At the r2SCAN meta-GGA level, tetragonal BaGdCo2O5 [No. 123] shows a ΔE_hull of 23 meV atom⁻¹, an E_coh of 5.62 eV/atom, a D(E_F) of 0.30 per eV per atom, a bare linear specific-heat coefficient γ_b of 6.39 mJ/(mol K²) and a ρ of 7.17 g/cc.

According to PBEsol+DMFT, monoclinic WRu3O8 [No. 12] (external pressure of 5 GPa) has a Sommerfeld coefficient γ of 33.04 mJ/(mol K²).

At the r2SCAN meta-GGA level, cubic Ca3Cu8 [No. 229] shows a ΔE_hull of 23 meV atom⁻¹, an E_coh of 3.49 eV/atom, a D(E_F) of 0.34 per eV per atom, a bare linear specific-heat coefficient γ_b of 8.9 mJ/(mol K²) and a ρ of 5.68 g/cc.

According to PBEsol+DMFT, TiMoCo3Pt3 [P-4m2] has a Sommerfeld coefficient γ of 56.656 mJ/(mol K²).

At the PBEsol+DMFT level, Pt7Ni [Fm-3m] shows a Sommerfeld coefficient γ of 27.976 mJ/(mol K²).

At the PBEsol+DMFT level, cubic TaMn4Cd [No. 216] shows a Sommerfeld coefficient γ of 42.576 mJ/(mol K²).

At the r2SCAN meta-GGA level, LaPdZn [P-62m] shows a ΔE_hull of 12 meV atom⁻¹, an E_coh of 3.88 eV/atom, a D(E_F) of 0.67 per eV per atom, a bare linear specific-heat coefficient γ_b of 4.71 mJ/(mol K²) and a ρ of 7.89 g/cc.

At the r2SCAN meta-GGA level, Heusler ScPd2Al [No. 225] shows a vibrational contribution to the entropy at 50 K of 20.0 J/(mol K), a vibrational contribution to the entropy at 100 K of 54.0 J/(mol K), a vibrational contribution to the entropy at 200 K of 107.6 J/(mol K), a vibrational contribution to the entropy at 298 K of 144.0 J/(mol K), a vibrational contribution to the entropy at 600 K of 211.6 J/(mol K) and a vibrational contribution to the entropy at 1000 K of 262.0 J/(mol K).